monoclinic As2Se3 (space group P2_1/c), arsenic self-interstitial, Δμ at the growth limit of lowest defect ΔH_f / r2SCAN+rVV10 with HSE06 band edges (remark: further charges may be stable) / ΔE_f(q = +3) with the Fermi energy at the VBM -0.07 eV / ΔE_f(q = +2) with the Fermi energy at the VBM 0.29 eV / ΔE_f(q = +1) with the Fermi energy at the VBM 0.79 eV
Nb2MnRu (space group Fm-3m) / WC (remark: doubtful) / density of electronic states g(E) within roughly 0.2 eV on either side of the Fermi level 1.030 states/eV per atom
Ba3Bi2Te2S4 (space group R-3m), conduction electrons / r2SCAN+SOC (remark: The undoped crystal's own electrons and holes change the coefficient by 10 μV/K or more up to 10¹⁸ per cm³ at 600 K and up to 10¹⁹ at 900 K, and the second set's often at heavier doping and lower temperature too. Those values hang on the gap, and on giving electrons and holes the same relaxation time. r2SCAN usually makes a gap too narrow. HSE06 gives these bands a gap of 0.33 eV) / Seebeck coefficient (1e+18 cm⁻³ doping, 600 K) -184 uV/K / Seebeck coefficient (1e+19 cm⁻³ doping, 600 K) -166 uV/K / Seebeck coefficient (1e+20 cm⁻³ doping, 600 K) -64 uV/K
Ba2AlSbSe5 (space group Cmc2_1), missing aluminum atom / r2SCAN+rVV10 with HSE06 band edges (remark: further charges may be stable) / FWHM at room temperature of the luminescence from electron capture by a centre of charge -2 0.37 eV
ZrInSeS (space group R3m) / MACE-MPA-0 (machine-learned potential) / enthalpy of formation -1.1 eV per atom
ScRhO3 (scandium rhodium oxide) (space group Cmcm) / r2SCAN shifted to the HSE06 gap / direct absorption onset at α = 1 μm⁻¹ 3.57 eV / calculated absorption edge offset above E_g 0.27 eV / direct absorption onset at α = 10 μm⁻¹ 3.78 eV / linear absorption coefficient (direct transitions, 589 nm) 0.00 per μm / ideal solar cell efficiency for a 0.5 μm thick absorber with direct absorption only 1.0 %
intermetallic TiAgAu (space group P4/nmm) / r²SCAN / atomic volume 17 Å³ per atom
P63/mmc Mg(10-10) on Pmn21 Cu2HgSiSe4(110) / r2SCAN+rVV10 / shortest interatomic distance across the interface 2.56 Å / interface dipole -0.58 eV
CaNiCuAs2 (calcium nickel copper arsenide) (space group I-4m2) / r²SCAN / real part of the dielectric function at 633 nm -2.1 / imaginary part of the relative permittivity at 633 nm 13
intermetallic In3Ga8 (space group Immm) / r²SCAN / real part of the dielectric function at 633 nm -26 / imaginary part of the relative permittivity at 633 nm 38
vysotskite (PdS) / HSE06+D3 / enthalpy of formation -0.5 eV per atom; vs lab value: formation enthalpy = -75 kJ/mol, or -0.389 eV/atom
Sc3AlO6 (scandium aluminum oxide) (space group Cmc2_1), at a temperature of 300 K / r²SCAN / lattice thermal conductivity 4.6 W/mK / lattice thermal conductivity κ_pure of isotopically pure material 4.6 W/mK / polycrystalline lattice thermal conductivity (100 nm grain size) 3.7 W/mK / lattice component of thermal diffusivity 1.7 mm²/s / heat capacity at constant volume (C_v) 2.77 MJ/(m³ K) / heat-capacity-weighted anharmonic linewidth (% of frequency) 2.3
amorphous Ca3Al2 / r²SCAN (remark: a learned potential made the glass) / mass per unit volume 1.87 g/cc
Mg2CdZnSe4 (space group I-42m), at 300 K / r2SCAN+rVV10 / lattice thermal conductivity κ_L in the a direction 7.6 W/mK / lattice thermal conductivity along [010] 7.6 W/mK / κ_L along c 6.3 W/mK
AgCu2PS4 (space group Pmn2_1), tellurium substituting for copper, 1 of 8 replaced / SCAN+rVV10 / calculated widest band gap in the vicinity of the Fermi level 1.221 eV / calculated HOMO-LUMO gap 0.151 eV
CaCu2O4 (calcium copper oxide) (space group I4_1/a), at a temperature of 600 K / r²SCAN / intragranular κ_lat along the a axis (grain size 100 nm) 5.1 W/mK / κ_L along b in a single 100 nm grain 5.1 W/mK / intragranular κ_lat along the c axis (grain size 100 nm) 6.9 W/mK